DFT results

Ag3AlF8 (space group P1) was studied in r2SCAN, where its relative change in magnetic moment per unit volumetric strain, (dM/M)/(dV/V) equals 0.21 and its K equals 33.6 GPa.

NiCuAuZn (space group Pmmm) was studied in r2SCAN, where its electron–phonon coupling constant λ equals 0.13, its share of the total EPC constant due to the three lowest-frequency phonon branches equals 35 %, its superconducting transition temperature equals 0.00 K, its Tc^aniso equals 0.00 K, its electronic specific heat coefficient γ including electron-phonon enhancement equals 2.5 mJ/(K² mol of formula units) and its density of states at the Fermi level for both spins equals 0.24 per eV per atom.

orthorhombic Ba7SbSe5 (space group Cmcm) was studied in r2SCAN+rVV10, where its minimum Ba–Se interatomic distance equals 3.22 Å and its minimum Ba–Sb interatomic distance equals 3.48 Å.

Within r2SCAN, Ag2ScGaS4 (space group I-4) is found to have an elastic stiffness C11 of 74.4 GPa, an elastic stiffness C12 of 56.8 GPa, an elastic stiffness C13 of 58.1 GPa, an elastic stiffness C33 of 78.8 GPa, an elastic stiffness C44 of 16.5 GPa and an elastic stiffness C66 of 21.8 GPa.

tetragonal SnInAu2Sc2 (space group P-4m2) was studied in r2SCAN, where its bulk modulus B equals 96 GPa.

Within r2SCAN, monoclinic SrLiBO3 (space group P2_1/c) is found to have a bulk modulus B of 70 GPa.

orthorhombic NpBaS3 (space group Pnma) was studied in r2SCAN+rVV10, where its opposite-spin valence band edge below the VBM equals 0.84 eV and its spin splitting between the conduction band edges equals 0.96 eV.

rhombohedral strontium cobaltite (SrCoO3) (space group R-3m) was studied in r2SCAN+U, where its Co NQCC (absolute value) equals 172 MHz, its Co NQR frequency ν_NQR (highest line) equals 36.9 MHz, its Vzz at the O nucleus equals 14.0 ×10²¹ V/m², its quadrupole asymmetry parameter for oxygen equals 0.23, its O NQCC (absolute value) equals 8.64 MHz and its O NQR frequency ν_NQR (highest line) equals 2.57 MHz.

PbMgSi2O6 (space group C2/c) was studied in r2SCAN shifted to the HSE06 gap with spin–orbit coupling, where its E_onset (direct absorption, α = 1/μm) equals 4.81 eV, its calculated absorption onset energy minus bandgap equals 0.01 eV, its E_onset (direct absorption, α = 10/μm) equals 5.28 eV, its direct optical absorption coefficient α at λ = 589 nm equals 0.00 per μm and its photovoltaic efficiency limit of a 0.5 μm film from direct optical transitions equals 0.0 %.

Within r2SCAN with HSE06 band edges, Mg on La's site in Ruddlesden-Popper SrLa2Al2O7 (space group I4/mmm) (in the growth that favours it most) (remark: further charges may be stable) is found to have a defect formation energy at mid-gap of 1.34 eV.

Within r2SCAN+U, trigonal NiGeTeO6 (space group P-31c) is found to have a bulk modulus B of 160 GPa.

monoclinic SnCuLaSe3 (space group P2_1/m) was studied in r2SCAN+rVV10, where its calculated direct band gap equals 1.30 eV and its calculated Eg (with SOC) equals 1.17 eV.

tetragonal MoTa4As4 (space group I4/m) was studied in r2SCAN, where its mean net atomic charge of Ta from Bader analysis equals 1.10 e, its mean net atomic charge of Mo from Bader analysis equals -0.04 e and its mean net atomic charge of As from Bader analysis equals -1.09 e.

Within LDA, trigonal Ru2CaS6 (space group P-31m) (remark: doubtful: it includes the strain energy of another functional's geometry) is found to have a formation enthalpy of -0.9 eV per atom.

Within r2SCAN, Y2Au2GeSi (space group P3m1) (remark: metallic, and in good metals electrons carry most of the heat) is found to have a ratio of bulk modulus to shear modulus of 2.13, a longitudinal speed of sound of 4.21 km/s, a sound velocity vT (shear mode) of 2.26 km/s, a mean acoustic wave velocity of 2.53 km/s, a ΘD of 274 K and a minimum lattice thermal conductivity κ_min of 0.64 W m⁻¹ K⁻¹.

monoclinic RaTeSe2 (space group Pm) was studied in r2SCAN+rVV10, where its ⟨ε2^inter⟩ (800–2500 nm) equals 20.